First-principles data

r²SCAN+rVV10 gives Lu (0001) on Si (111), lattice match 2 (remark: this method failed a lab check: work of separation) a work of separation of 3.36 J/m². r²SCAN+rVV10 gives P63mc BeO(11-20) on P-3m1 SrMg2Sb2(10-11) a work of separation of 0.34 J/m², a shortest distance across of 2.29 Å and an interface dipole of -0.49 eV. r²SCAN+rVV10 gives Cu2MgSiS4 (110) on ScAlN2 (100) [wurtzite (11-20)] a work of separation of 1.43 J/m², a shortest distance across of 1.74 Å and an interface dipole of 1.04 eV. r²SCAN+rVV10 gives Sc3InN (111) on Ti3SiC2 (0001) a work of separation of 4.63 J/m², a shortest distance across of 2.17 Å and a contact potential of -0.11 eV. r²SCAN+rVV10 predicts that Pbca PdS2(001) on P4/nmm Ba2OTe(001) has a work of separation of 0.41 J/m², a shortest distance across of 3.32 Å and an interface dipole of 0.74 eV. r²SCAN+rVV10 gives Pt2Si (101) on Ti2N (110) a work of separation of 4.48 J/m², a shortest distance across of 2.49 Å and a contact potential of 1.61 eV. r²SCAN+rVV10 predicts that Pbam Bi2Al4O9(100) on P4/nmm LaCuOSe(102) has a work of separation of 0.49 J/m², a shortest distance across of 2.07 Å and an interface dipole of -1.21 eV. r²SCAN+rVV10 predicts that YIr2 (111) on W2C (010) has a work of separation of 4.42 J/m² and a shortest distance across of 2.13 Å. r²SCAN+rVV10 gives ZnFe2O4 (100) on SnF4 (001) a work of separation of 1.48 J/m², a shortest distance across of 1.90 Å and an interface dipole of -1.60 eV. r²SCAN+rVV10 gives Fm-3m HfC(100) on Imm2 Cu2SnTe3(010) a work of separation of 1.00 J/m², a shortest distance across of 1.91 Å and a contact potential of -0.371 eV. r²SCAN+rVV10 gives Fm-3m Pt(100) on P21/c NdCuS2(011) (remark: this method failed a lab check: work of separation) a work of separation of 2.30 J/m². r²SCAN+rVV10 predicts that SnTe (111) on hexagonal Si3N4 (10-10) has a work of separation of 1.47 J/m², a shortest distance across of 2.11 Å and an interface dipole of -0.951 eV. r²SCAN+rVV10 gives TiC (100) on Sc2O3 (100) (remark: this method failed a lab check: work of separation) a work of separation of 1.18 J/m². r²SCAN+rVV10 gives Bi2Se3 (0001) on ZnAl2S4 (111) a work of separation of 0.59 J/m², a shortest distance across of 2.38 Å and an interface dipole of -0.64 eV. r²SCAN+rVV10 gives hexagonal CdS (11-20) on P2O5 (100) a work of separation of 0.14 J/m², a shortest distance across of 2.60 Å and an interface dipole of 0.27 eV. r²SCAN+rVV10 predicts that MgCl2 (0001) on CrCl3 (0001) has a work of separation of 0.219 J/m², a shortest distance across of 3.67 Å and an interface dipole of -0.0375 eV. r²SCAN+rVV10 predicts that CuPd (110)/β-silicon nitride-structured Si3N4 (0001) (remark: this method failed its lab check) has a work of separation of 1.98 J/m², a work of adhesion (at most twice the metal's surface energy) of 1.98 J/m² and a contact angle of 89 degrees. r²SCAN+rVV10 predicts that PrPt2 (100) on fcc Co (100) has a work of separation of 3.14 J/m², a shortest distance across of 2.49 Å and a contact potential of -0.249 eV. r²SCAN+rVV10 predicts that Rh (100) on Ba2SnO4 (001) (remark: this method failed a lab check: work of separation) has a work of separation of 0.964 J/m². r²SCAN+rVV10 gives Y4C5 (100) on Cs2O (0001) (remark: this method failed a lab check: work of separation) a work of separation of 0.265 J/m². r²SCAN+rVV10 predicts that K (110)/B-terminated TaB2 (0001) has a work of separation of 1.61 J/m², a work of adhesion (at most twice the metal's surface energy) of 0.26 J/m², a contact angle of 0 degrees and a spacing of 2.49 Å. r²SCAN+rVV10 gives TmMg (110) on TiO2 (110) [P4_2/mnm] (remark: this method failed a lab check: work of separation) a work of separation of 3.01 J/m². r²SCAN+rVV10 predicts that AgGaS2 (110) on AgAlS2 (110), lattice match 3 has a work of separation of 0.69 J/m², a shortest distance across of 2.27 Å and an interface dipole of -0.07 eV. r²SCAN+rVV10 gives V3B2 (100) on MgSb2O6 (001) (remark: this method failed a lab check: work of separation) a work of separation of 5.01 J/m².